DFT results

Within revTPSS, columbite NiNb2O6 is found to have a volume of the conventional unit cell (36 atoms) of 401.0 Å³.